{"formula": "SbFeCTe", "sg": "Pmn21", "xc": "revPBE", "total magnetic moment per formula unit [μB]": 0.00}
{"formula": "K2BaMnBr6", "sg": "P-3m1", "xc": "SCAN+rVV10", "remark": "another spin order may be lower", "total magnetic moment per formula unit [μB]": 5.0}
{"formula": "Fe4Al3Si", "sg": "P4/mmm", "xc": "PBEsol+SOC", "remark": "other calculations of this phase find no net moment", "total magnetic moment per formula unit [μB]": 1.59}
{"formula": "Pt3Pb2Te2", "sg": "P-3m1", "xc": "r2SCAN+rVV10", "total magnetic moment per formula unit [μB]": 0.00}
{"formula": "RbGdIn2I6", "sg": "R3", "xc": "PBEsol+U+SOC", "remark": "another spin order may be lower", "total magnetic moment per formula unit [μB]": 6.96}
{"formula": "VSn3S7Se", "sg": "P3m1", "xc": "LDA", "remark": "another spin order may be lower", "total magnetic moment per formula unit [μB]": 1.02}
{"formula": "Sr2(CN2)F2", "sg": "Cmce", "xc": "r2SCAN+rVV10", "total magnetic moment per formula unit [μB]": 0.00}
{"formula": "MoZr3O8", "sg": "C222", "xc": "PBEsol", "remark": "another spin order may be lower", "total magnetic moment per formula unit [μB]": 1.99}
{"formula": "Sc4CoCu3", "sg": "P4/mmm", "xc": "PBEsol+SOC", "total magnetic moment per formula unit [μB]": 0.37}
{"formula": "VO(AsO4)", "sg": "P4/n", "xc": "r2SCAN+rVV10", "total magnetic moment per formula unit [μB]": 0.00}
{"formula": "ZnMoN2", "sg": "P63mc", "xc": "r²SCAN", "total magnetic moment per formula unit [μB]": 0.00}
{"formula": "Ce3YN4", "sg": "Cmmm", "xc": "r²SCAN", "total magnetic moment per formula unit [μB]": 2.02}
{"formula": "Sr2Al6O11", "sg": "Pnnm", "xc": "r2SCAN+rVV10", "total magnetic moment per formula unit [μB]": 0.00}
{"formula": "Ti2Zn3Si", "sg": "C2/m", "xc": "r²SCAN", "remark": "the magnetic order is undecided", "total magnetic moment per formula unit [μB]": 0.00}
{"formula": "PdTe5", "sg": "P-3m1", "xc": "r²SCAN", "total magnetic moment per formula unit [μB]": 0.00}
{"formula": "SnSbTe3", "sg": "R-3", "xc": "r2SCAN+rVV10", "total magnetic moment per formula unit [μB]": 0.00}